Formula & Symmetry & System & Functional & E_vac − E_CBM [eV] \\
\hline
MoSi₂O₆ & C2/c & (111̄) surface plane, O-terminated, with Si beneath, from the bulk band edges & r²SCAN+U & 6.02 \\
Li2EuGeS4 & I-42m & (110) surface, ending in half a plane of Li over S, from the bulk band edges & r2SCAN & 2.96 \\
Pt₂Bi₂O₇ pyrochlore & - & (111) surface plane, terminated by 3 O, with BiPt₃ beneath, from the bulk band edges & r2SCAN & 3.82 \\
n = 2 Ruddlesden–Popper Ti₂Sr₃O₇ & - & (001) surface plane, O-terminated, with Sr beneath, from the bulk band edges & HSE06 & 1.20 \\